First-principles data

Q: What does r2SCAN+rVV10 give for monoclinic CsAgSiCl6 (P21)?
A: The volume of the unit cell (18 atoms) is 503.3 Å³.